Calculations on Pt₅Ta (P2/m) with hybrid DFT (HSE06) yield a unit cell volume (6 atoms) of 92.55 Å³.
Calculations on SnSiGe (Cm) with DFT (r2SCAN) yield a unit cell volume (12 atoms) of 305.7 Å³ and a volume per atom of 25.47 Å³.
Calculations on AlZn₂BaGe (Imm2) with DFT (r2SCAN) yield a unit cell volume (10 atoms) of 218.1 Å³.
Calculations on Cr₃CuLaO₈ (P3m1) with PBE+U yield a conventional cell volume of 163.4 Å³, a number of formula units Z of 1 and a volume per atom of 12.57 Å³.